First-principles data

## Ba2RuInO6 (Fm-3m)
r2SCAN+D3(BJ)-ATM results
remark: not the ground state
unit cell volume (40 atoms): 551.2 Å³

## SrGaAs (P3m1)
BEEF-vdW results
volume of the unit cell: 82.19 Å³
number of formula units Z: 1

## W (Im-3m)
LDA results
conventional cell volume: 30.72 Å³
number of atoms in the cell: 2

## C10H2Cl4F3NO2 (P-1)
r2SCAN+rVV10 results
conventional cell volume: 595.3 Å³
number of atoms in the cell: 44

## Zr5InGa2 (I4/mcm)
r2SCAN results
unit-cell volume: 682.2 Å³
number of atoms in the cell: 32

## KBeB3N4 (C2)
r2SCAN results
cell volume V (18 atoms): 242.5 Å³
volume per atom: 13.47 Å³

## FrNaCdSe2 (I-4m2)
r2SCAN+rVV10 results
unit cell volume (10 atoms): 307.2 Å³
volume per atom: 30.72 Å³

## Co18Ge17B (Cm)
r2SCAN results
cell volume V (72 atoms): 954.7 Å³